Computed values

## beta-NaFeO2-type GaLiSe2
r²SCAN+rVV10 results
volume of the unit cell (Z = 4): 369.0 Å³
volume per atom: 23.06 Å³

## CoNi2Al3 (P-3m1)
PBEsol results
volume of the unit cell: 69.55 Å³
number of formula units Z: 1

## Ge3Si3C2 (P3m1, trigonal)
PET-OMat-S (machine-learned potential) results
volume of the unit cell: 125.6 Å³
number of formula units Z: 1

## GePb5C5Sn (Cm)
PBE+D3 results
volume of the unit cell: 495.5 Å³
number of atoms in the cell: 24
volume per atom: 20.65 Å³

## HfZrN (Cmmm)
r²SCAN+SOC results
volume of the unit cell: 188.8 Å³
number of formula units Z: 4

## Ti2Zr2Hf3N7 (C2/m, monoclinic)
MACE-MPA-0 (machine-learned potential) results
volume of the unit cell: 317.2 Å³
number of atoms in the cell: 28

## InTlZn3Se6 (R3, rhombohedral)
PBEsol results
volume of the unit cell (hexagonal axes): 829.3 Å³
number of atoms in the cell: 33
volume per atom: 25.13 Å³

## VMo3Te2S6 (Pm)
r²SCAN+D3(BJ) results
volume of the unit cell: 238.4 Å³
number of atoms in the cell: 12

## Al4RhNiIr (Amm2, orthorhombic)
HSE12s results
volume of the unit cell (14 atoms): 197.2 Å³
volume per atom: 14.08 Å³

## Y3C2 (P-3m1, trigonal)
optB86b-vdW results
volume of the unit cell: 102.4 Å³
number of formula units Z: 1

## Y2YbTe3 (P-3m1, trigonal)
r²SCAN+rVV10 results
volume of the unit cell (Z = 1): 175.1 Å³
volume per atom: 29.19 Å³

## InAgAu2 (C2/m, monoclinic)
PBEsol results
volume of the unit cell (Z = 2): 142.6 Å³
volume per atom: 17.83 Å³